Within r2SCAN+rVV10, In₂TeS₂ in I4₁md is found to have a smallest principal effective mass of holes of 3.47 m₀, a hole effective mass in the heaviest direction of 4.28 m₀, an energy separation between the VBM and the opposite-spin valence band edge of 0.00 eV and a separation ΔE between the top valence band and the next lower band at the hole band edge of 0.47 eV.